Simulation summary

1. SrPd6As4 (P-6m2, no. 187): r2SCAN meta-GGA hyperbolic spectral bandwidth Δ(ħω) 0.00 eV, average interband contribution to Im(ε) in the 800–2500 nm range 42
2. SrMg4ZnIn2 (R-3m, no. 166): r2SCAN meta-GGA hyperbolic spectral bandwidth Δ(ħω) 0.00 eV, average interband contribution to Im(ε) in the 800–2500 nm range 61
3. Ni2Ga (P63/mmc): r2SCAN meta-GGA hyperbolic spectral bandwidth Δ(ħω) 0.00 eV, average interband contribution to Im(ε) in the 800–2500 nm range 46
4. YPd5Si2 (Immm, no. 71): r2SCAN meta-GGA hyperbolic spectral bandwidth Δ(ħω) 0.00 eV, average interband contribution to Im(ε) in the 800–2500 nm range 43
5. MgCu9Sb2 (R-3m, no. 166): r2SCAN meta-GGA hyperbolic spectral bandwidth Δ(ħω) 0.00 eV, average interband contribution to Im(ε) in the 800–2500 nm range 69
6. Ba2Pt2In (Immm, no. 71): r2SCAN meta-GGA hyperbolic spectral bandwidth Δ(ħω) 0.00 eV, average interband contribution to Im(ε) in the 800–2500 nm range 25
7. Ba2Ag5Zn5 (Amm2, no. 38): r2SCAN meta-GGA hyperbolic spectral bandwidth Δ(ħω) 0.00 eV, average interband contribution to Im(ε) in the 800–2500 nm range 50
8. La3Al4Sn2 (C2/m, no. 12): r2SCAN meta-GGA hyperbolic spectral bandwidth Δ(ħω) 0.00 eV, average interband contribution to Im(ε) in the 800–2500 nm range 25
9. Mg12AuIn3 (P4/mmm): r2SCAN meta-GGA hyperbolic spectral bandwidth Δ(ħω) 0.00 eV, average interband contribution to Im(ε) in the 800–2500 nm range 60
10. Y6Ni2Zn (Immm, no. 71): r2SCAN meta-GGA hyperbolic spectral bandwidth Δ(ħω) 0.00 eV, average interband contribution to Im(ε) in the 800–2500 nm range 39
11. Sc2ZnS (Cmcm): r2SCAN meta-GGA hyperbolic spectral bandwidth Δ(ħω) 0.00 eV, average interband contribution to Im(ε) in the 800–2500 nm range 35
12. La3Se2S (Immm): r²SCAN+rVV10 hyperbolic spectral bandwidth Δ(ħω) 0.00 eV, average interband contribution to Im(ε) in the 800–2500 nm range 6.2
13. C14 MgIr2: r2SCAN meta-GGA hyperbolic spectral bandwidth Δ(ħω) 0.00 eV, average interband contribution to Im(ε) in the 800–2500 nm range 35
14. Ti6RhSe2 (P-62m, no. 189): r2SCAN meta-GGA hyperbolic spectral bandwidth Δ(ħω) 0.00 eV, average interband contribution to Im(ε) in the 800–2500 nm range 47
15. Ca4PtCu3 (Pmm2, no. 25): r2SCAN meta-GGA hyperbolic spectral bandwidth Δ(ħω) 0.00 eV, average interband contribution to Im(ε) in the 800–2500 nm range 24
16. Sn (I41/amd): r2SCAN meta-GGA hyperbolic spectral bandwidth Δ(ħω) 0.00 eV, average interband contribution to Im(ε) in the 800–2500 nm range 58
17. Y2Ir3CuSi4 (P-4m2, no. 115): r2SCAN meta-GGA hyperbolic spectral bandwidth Δ(ħω) 0.00 eV, average interband contribution to Im(ε) in the 800–2500 nm range 45
18. YSc2Au4Zn (R-3m, no. 166): r2SCAN meta-GGA hyperbolic spectral bandwidth Δ(ħω) 0.00 eV, average interband contribution to Im(ε) in the 800–2500 nm range 51
19. CaNi5 (Imma, no. 74): r2SCAN meta-GGA hyperbolic spectral bandwidth Δ(ħω) 0.00 eV, average interband contribution to Im(ε) in the 800–2500 nm range 36
20. SrLaAgZn (P4mm): r2SCAN meta-GGA hyperbolic spectral bandwidth Δ(ħω) 0.00 eV, average interband contribution to Im(ε) in the 800–2500 nm range 40
21. NiPtZn2 (P4/mmm, no. 123): r2SCAN meta-GGA hyperbolic spectral bandwidth Δ(ħω) 0.00 eV, average interband contribution to Im(ε) in the 800–2500 nm range 18
22. FeCo6 (R-3m, no. 166): r2SCAN meta-GGA hyperbolic spectral bandwidth Δ(ħω) 0.00 eV, average interband contribution to Im(ε) in the 800–2500 nm range 16
23. Ba2Pd4CuGa3 (P-4m2, no. 115): r2SCAN meta-GGA hyperbolic spectral bandwidth Δ(ħω) 0.00 eV, average interband contribution to Im(ε) in the 800–2500 nm range 34
24. Ta2NbPt3 (Pmma): r2SCAN meta-GGA hyperbolic spectral bandwidth Δ(ħω) 0.00 eV, average interband contribution to Im(ε) in the 800–2500 nm range 48
25. PtZnIn (P-62m, no. 189): r2SCAN meta-GGA hyperbolic spectral bandwidth Δ(ħω) 0.00 eV, average interband contribution to Im(ε) in the 800–2500 nm range 72
26. Y3Pt4Al4 (Immm, no. 71): r2SCAN meta-GGA hyperbolic spectral bandwidth Δ(ħω) 0.00 eV, average interband contribution to Im(ε) in the 800–2500 nm range 42
27. ZrTa (P4/nmm): r2SCAN meta-GGA hyperbolic spectral bandwidth Δ(ħω) 0.00 eV, average interband contribution to Im(ε) in the 800–2500 nm range 51
28. ScAgGa2 (P4/mmm, no. 123): r2SCAN meta-GGA hyperbolic spectral bandwidth Δ(ħω) 0.00 eV, average interband contribution to Im(ε) in the 800–2500 nm range 27
29. Au2Zn2Al (Pmmn): r2SCAN meta-GGA hyperbolic spectral bandwidth Δ(ħω) 0.00 eV, average interband contribution to Im(ε) in the 800–2500 nm range 37
30. Y3Ni3In (Cmcm, no. 63): r2SCAN meta-GGA hyperbolic spectral bandwidth Δ(ħω) 0.00 eV, average interband contribution to Im(ε) in the 800–2500 nm range 40
31. Mg3RhAu2Ga3 (P-62m, no. 189): r2SCAN meta-GGA hyperbolic spectral bandwidth Δ(ħω) 0.00 eV, average interband contribution to Im(ε) in the 800–2500 nm range 43
32. HfTi3As2 (I4mm): r2SCAN meta-GGA hyperbolic spectral bandwidth Δ(ħω) 0.00 eV, average interband contribution to Im(ε) in the 800–2500 nm range 34